Calculated properties

Crystal & Space group & Case & Functional & Result \\
\hline
orthorhombic As$_{3}$Sb & Pmmn, No. 59 & - & DFT-r2SCAN & volume per atom 24.4 Å^3/atom \\
MnScZr2S6 & R3 & - & DFT-HSE06 & computed bandgap energy 0.00 eV \\
trigonal NbPt$_{4}$Se$_{8}$Te$_{2}$ & P3m1, No. 156 & (0001) in-plane biaxial strain of +2.4% & r2SCAN+D3(BJ) & volume per atom 22.5 Å^3/atom \\
Ti2Rh3Ge & Cmmm & - & DFT-r2SCAN & modulus of the germanium nuclear quadrupole coupling e²Qq/h 17.9 MHz; max. NQR freq. (Ge) 2.95 MHz \\